Computed values

When ordered ZnSe<sub>0.25</sub>S<sub>0.75</sub> (I-42m, no. 121) is calculated with a learned potential, quasi-harmonic to first order, at constant pressure, without any electrons' part, on a structure that the potential relaxed and DFT didn't, the heat capacity at constant pressure at 300 K by a learned potential is 45.6 J/(mol K). When amorphous Nb35Ta24Ti16Te25 oxide is calculated with r2SCAN+rVV10 (remark: a learned potential made the glass), the vibrational entropy at 300 K is 2.45 k_B per atom and the zero-point energy is 70.0 meV/atom. We ran DFT-r2SCAN on Ca<sub>2</sub>Ni<sub>4</sub>IrSb<sub>3</sub> (P-4m2, no. 115) and found that its energy above hull is 80 meV/atom, its cohesive energy is 4.20 eV/atom, its states at Fermi level is 0.75 per eV per atom, its unenhanced Sommerfeld coefficient is 17.8 mJ/(mol K²), its density is 7.84 g/cm³ and its formation energy with spin-orbit coupling is -0.442 eV/atom. When C<sub>14</sub>H<sub>10</sub>O<sub>6</sub>U (C2/m, no. 12) is calculated with r2SCAN+rVV10, the isochoric heat capacity (50 K) is 74 J/(mol K), the isochoric heat capacity (100 K) is 143 J/(mol K), the isochoric heat capacity (200 K) is 236 J/(mol K), the isochoric heat capacity (298 K) is 316 J/(mol K), the isochoric heat capacity (600 K) is 505 J/(mol K) and the isochoric heat capacity (1000 K) is 623 J/(mol K). When MnIr<sub>4</sub>Al<sub>5</sub> (P4/mmm, no. 123) is calculated with DFT-r2SCAN, the energy above hull is 35 meV/atom, the cohesive energy is 5.86 eV/atom, the states at Fermi level is 0.18 per eV per atom, the unenhanced Sommerfeld coefficient is 4.2 mJ/(mol K²), the density is 11.79 g/cm³ and the formation energy with spin-orbit coupling is -0.865 eV/atom. We ran DFT-r2SCAN on novgorodovaite (Ca<sub>2</sub>(C<sub>2</sub>O<sub>4</sub>)Cl<sub>2</sub>·2H<sub>2</sub>O) and found that its vibrational entropy (50 K) is 16 J/(mol K), its vibrational entropy (100 K) is 69 J/(mol K), its vibrational entropy (200 K) is 179 J/(mol K), its vibrational entropy (298 K) is 269 J/(mol K), its vibrational entropy (600 K) is 464 J/(mol K) and its vibrational entropy (1000 K) is 630 J/(mol K). When Ti<sub>2</sub>MoCu (Fm-3m, no. 225) is calculated with r2SCAN, quasi-harmonic to first order, at constant pressure, with the electrons' part, if any, the heat capacity at constant pressure at 300 K by r2SCAN is 96.0 J/(mol K). When NaAu(SO<sub>4</sub>)<sub>2</sub> (P2<sub>1</sub>/c, no. 14) is calculated with DFT-r2SCAN, the isochoric heat capacity (50 K) is 50 J/(mol K), the isochoric heat capacity (100 K) is 98 J/(mol K), the isochoric heat capacity (200 K) is 158 J/(mol K), the isochoric heat capacity (298 K) is 198 J/(mol K), the isochoric heat capacity (600 K) is 258 J/(mol K) and the isochoric heat capacity (1000 K) is 282 J/(mol K). When HfNbSb (Pmmn, no. 59) is calculated with DFT-r2SCAN, the energy above hull is 20 meV/atom, the cohesive energy is 5.58 eV/atom, the states at Fermi level is 0.37 per eV per atom, the unenhanced Sommerfeld coefficient is 2.61 mJ/(mol K²), the density is 10.59 g/cm³ and the formation energy with spin-orbit coupling is -0.469 eV/atom. We ran DFT-r2SCAN on Ni<sub>2</sub>HfSb (P6<sub>3</sub>/mmc, no. 194) and found that its vibrational entropy (50 K) is 14.8 J/(mol K), its vibrational entropy (100 K) is 50.0 J/(mol K), its vibrational entropy (200 K) is 106.0 J/(mol K), its vibrational entropy (298 K) is 143.2 J/(mol K), its vibrational entropy (600 K) is 211.2 J/(mol K) and its vibrational entropy (1000 K) is 261.6 J/(mol K). When Y<sub>2</sub>PdSe (Cmcm, no. 63) is calculated with DFT-r2SCAN, the energy above hull is 15 meV/atom, the cohesive energy is 5.18 eV/atom, the states at Fermi level is 0.60 per eV per atom, the unenhanced Sommerfeld coefficient is 5.64 mJ/(mol K²) and the density is 6.45 g/cm³. When Pd4Te (primitive cubic) is measured, the density is 11.4 g/cm³ (pycnometry). When Pd<sub>4</sub>Te (P-42<sub>1</sub>c, no. 114) is calculated with DFT-r2SCAN, the energy above hull is 40 meV/atom, the cohesive energy is 3.93 eV/atom, the states at Fermi level is 0.40 per eV per atom, the unenhanced Sommerfeld coefficient is 4.75 mJ/(mol K²), the density is 10.7 g/cm³ and the formation energy with spin-orbit coupling is -0.184 eV/atom.